DFT results

Formula & Space group & Method & Zirconium 4d occupation number per atom & Occupied Zr 4d band center relative to the Fermi level [eV] & Iron 3d occupation number per atom & Occupied Fe 3d band center relative to the Fermi level [eV] & Gallium 4s occupation number per atom & Occupied Ga 4s band center relative to the Fermi level [eV] \\
\hline
Zr$_2$FeGa$_8$ & P4/mmm, tetragonal & r2SCAN meta-GGA & 3.3 & -2.91 & 7.0 & -2.20 & 1.1 & -6.94 \\